Computed values

- SrLa2Au3 (space group Cmmm, No. 65): DFT-r2SCAN convex hull distance ΔE_hull 48 meV/atom, cohesive energy E_c 4.15 eV atom⁻¹, Fermi-level density of states 0.77 per eV per atom, bare Sommerfeld coefficient 10.80 mJ/(mol K²), ρ_calc 9.78 g/cc, formation energy with SOC -0.839 eV atom⁻¹
- Sr3Ag9Ga2 (space group Immm, No. 71): DFT-r2SCAN convex hull distance ΔE_hull 74 meV/atom, cohesive energy E_c 2.84 eV atom⁻¹, Fermi-level density of states 0.40 per eV per atom, bare Sommerfeld coefficient 13.2 mJ/(mol K²), ρ_calc 7.26 g/cc
- Sr2RuPt3Ge4 (space group P-4m2, No. 115): DFT-r2SCAN convex hull distance ΔE_hull 0.0 meV/atom, cohesive energy E_c 5.04 eV atom⁻¹, Fermi-level density of states 0.40 per eV per atom, bare Sommerfeld coefficient 9.4 mJ/(mol K²), ρ_calc 9.92 g/cc, formation energy with SOC -0.779 eV atom⁻¹
- Ca16Mg12Zn (space group Cm): DFT-r2SCAN convex hull distance ΔE_hull 63 meV/atom, cohesive energy E_c 1.94 eV atom⁻¹, Fermi-level density of states 0.79 per eV per atom, bare Sommerfeld coefficient 54.2 mJ/(mol K²), ρ_calc 1.77 g/cc
- Ag4Al3 (space group C2/m, No. 12): DFT-r2SCAN convex hull distance ΔE_hull 22 meV/atom, cohesive energy E_c 3.21 eV atom⁻¹, Fermi-level density of states 0.28 per eV per atom, bare Sommerfeld coefficient 4.62 mJ/(mol K²), ρ_calc 7.39 g/cc
- La6CuIn3 (space group Pnnm, No. 58): DFT-r2SCAN convex hull distance ΔE_hull 74 meV/atom, cohesive energy E_c 3.86 eV atom⁻¹, Fermi-level density of states 0.60 per eV per atom, bare Sommerfeld coefficient 14.2 mJ/(mol K²), ρ_calc 6.52 g/cc
- Ca3Zn9Si2 (space group Immm, No. 71): DFT-r2SCAN convex hull distance ΔE_hull 126 meV/atom, cohesive energy E_c 2.29 eV atom⁻¹, Fermi-level density of states 0.37 per eV per atom, bare Sommerfeld coefficient 12.2 mJ/(mol K²), ρ_calc 5.06 g/cc
- Sr2Zn2Ga (space group C2/c, No. 15): DFT-r2SCAN convex hull distance ΔE_hull 41 meV/atom, cohesive energy E_c 2.18 eV atom⁻¹, Fermi-level density of states 0.48 per eV per atom, bare Sommerfeld coefficient 5.70 mJ/(mol K²), ρ_calc 4.85 g/cc
- Y2Pt3Si5 (space group Ibam, No. 72): DFT-r2SCAN convex hull distance ΔE_hull 0.0 meV/atom, cohesive energy E_c 5.89 eV atom⁻¹, Fermi-level density of states 0.23 per eV per atom, bare Sommerfeld coefficient 5.5 mJ/(mol K²), ρ_calc 8.84 g/cc, formation energy with SOC -1.018 eV atom⁻¹
- Au5SnGe (space group P4/mmm, No. 123): DFT-r2SCAN convex hull distance ΔE_hull 97 meV/atom, cohesive energy E_c 3.40 eV atom⁻¹, Fermi-level density of states 0.33 per eV per atom, bare Sommerfeld coefficient 5.46 mJ/(mol K²), ρ_calc 14.49 g/cc, formation energy with SOC 0.071 eV atom⁻¹
- Ca2C2H (space group C2/c, No. 15): DFT-r2SCAN convex hull distance ΔE_hull 121 meV/atom, cohesive energy E_c 4.61 eV atom⁻¹, Fermi-level density of states 0.35 per eV per atom, bare Sommerfeld coefficient 4.10 mJ/(mol K²), ρ_calc 2.03 g/cc
- Ca2La3Pt2 (space group C2/m, No. 12): DFT-r2SCAN convex hull distance ΔE_hull 34 meV/atom, cohesive energy E_c 4.65 eV atom⁻¹, Fermi-level density of states 0.70 per eV per atom, bare Sommerfeld coefficient 11.48 mJ/(mol K²), ρ_calc 6.61 g/cc, formation energy with SOC -0.732 eV atom⁻¹
- Ti2VAlC (space group P4/mmm, No. 123): DFT-r2SCAN convex hull distance ΔE_hull 60 meV/atom, cohesive energy E_c 5.64 eV atom⁻¹, Fermi-level density of states 0.26 per eV per atom, bare Sommerfeld coefficient 3.05 mJ/(mol K²), ρ_calc 4.43 g/cc
- V5W4Pd (space group P4/mmm, No. 123): DFT-r2SCAN convex hull distance ΔE_hull 44 meV/atom, cohesive energy E_c 6.01 eV atom⁻¹, Fermi-level density of states 0.80 per eV per atom, bare Sommerfeld coefficient 18.9 mJ/(mol K²), ρ_calc 12.58 g/cc, formation energy with SOC -0.070 eV atom⁻¹
- Sr11Ca3 (space group Immm): DFT-r2SCAN convex hull distance ΔE_hull 64 meV/atom, cohesive energy E_c 1.80 eV atom⁻¹, Fermi-level density of states 0.86 per eV per atom, bare Sommerfeld coefficient 28.3 mJ/(mol K²), ρ_calc 2.34 g/cc
- Ti4Nb4Rh (space group I4/mmm, No. 139): DFT-r2SCAN convex hull distance ΔE_hull 40 meV/atom, cohesive energy E_c 5.73 eV atom⁻¹, Fermi-level density of states 1.47 per eV per atom, bare Sommerfeld coefficient 31.14 mJ/(mol K²), ρ_calc 7.30 g/cc